Simulation summary

tetragonal SnF4(001) on top of cubic BN(100) by r²SCAN+rVV10 => interface separation energy 1.91 J/m2, d_min (film–substrate) 1.32 Å, interface dipole 1.93 eV